Computed values

Aurivillius Bi2NbO5F (No. 29) by r2SCAN => average QTAIM atomic volume of Bi 18.1 Å3, average QTAIM atomic volume of Nb 9.1 Å3, average QTAIM atomic volume of O 13.1 Å3, average QTAIM atomic volume of F 11.8 Å3
palladium platinum silicide PdPtSi2 (No. 31) by AM05 (remark: doubtful: it includes the strain energy of another functional's geometry) => formation energy -0.7 eV atom⁻¹
MgPtTeO6 (No. 102) by r2SCAN => Mg root mean square displacement (1D RMSD) at 298 K 0.065 Å, Pt root mean square displacement (1D RMSD) at 298 K 0.046 Å, Te root mean square displacement (1D RMSD) at 298 K 0.048 Å, O root mean square displacement (1D RMSD) at 298 K 0.074 Å
GeAs2Se4 (No. 166) by r2SCAN+rVV10 => Ge 4s electron count per atom (filled states) 1.8, centre of gravity of the occupied Ge 4s states with respect to the top of the valence band -6.98 eV, Ge 4p electron count per atom (filled states) 2.0, As 4s electron count per atom (filled states) 1.9, centre of gravity of the occupied As 4s states with respect to the top of the valence band -10.56 eV, As 4p electron count per atom (filled states) 2.7